LDA predicts that TiWSSe3 in P3m1, no. 156 has a mean atomic volume of 19.3 Å^3/atom. r2SCAN+rVV10 and r2SCAN gives Al2S3 in Cmc21, no. 36 a piezoelectric stress coefficient e_33 maximized over crystal orientation of 0.26 C/m², a highest longitudinal piezoelectric charge constant d of 3.4 pC/N, a max. piezo charge constant d (shear mode) of 9.3 pC/N, a hydrostatic piezoelectric strain coefficient (magnitude) of 0.8 pC/N, a maximum g_33 over all directions of 51.8 mV m/N and a maximum thickness-mode electromechanical coupling coefficient k_t² of 0.5 %. r²SCAN predicts that zincblende HgS (+3% biaxial strain in the (001) plane) has a lowest ω_opt(Γ) (< 0 if imaginary) of 135.1 cm-1. GGA-PBEsol gives Ti3Rh in Fm-3m (remark: not the ground state) an electronic DOS in a window of about ±0.2 eV centered on the Fermi energy of 1.583 states/eV per atom, an average v_F of 2.916 10⁵ m/s, a spin polarization around the Fermi energy of -2.48 % and a largest local spin magnetic moment μ_spin of 0.227 μ_B. Stillinger-Weber (force field) gives Hg6S5Se in R3m an elastic stiffness constant C44 of 20.89 GPa, a Poisson's ratio (Hill) of 0.342, a polycrystalline P-wave velocity of 3.513 km/s, a transverse acoustic velocity v_T in polycrystalline form of 1.724 km/s and a θ_D^el of 195.5 K. r2SCAN+rVV10 gives Ra4CaCl10 in I4/m, no. 87 a distance to the convex hull of 44 meV per atom, a cohesive energy of 4.36 eV atom⁻¹, a crystallographic density D_x of 4.40 g/cm³ and an E_form (SOC) of -2.891 eV atom⁻¹. r2SCAN+rVV10 gives a bcc Cs(100)/cubic RbCaF3(100) junction a shortest nearest-neighbour distance across the interface of 3.17 angstrom and a dipole potential step across the interface of 1.19 eV. r²SCAN gives Ba7Sn3O2 in Cmmm, no. 65 a number of electrons in occupied 5p states per Ba atom of 5.9, a band center ε_5p − E_F of occupied Ba states of -14.08 eV, a number of electrons in occupied 5s states per Sn atom of 1.7, a band center ε_5s − E_F of occupied Sn states of -6.47 eV, a number of electrons in occupied 5p states per Sn atom of 3.9 and a band center ε_5p − E_F of occupied Sn states of -1.08 eV.